compound	symmetry	functional	unit-cell volume [Å³]	number of formula units Z
Ga4MnNd	Cmcm, No. 63	GGA-PBE	451.2	4